DFT results

With r2SCAN meta-GGA, we obtain for IrPtTaW in Pmm2 a unit cell volume of 62.29 Å³ and a number of formula units Z of 1.

Calculations on Sn3SiS8 in Immm with MACE-MPA-0 (machine-learned potential) yield a unit cell volume (24 atoms) of 542.4 Å³ and a volume per atom of 22.60 Å³.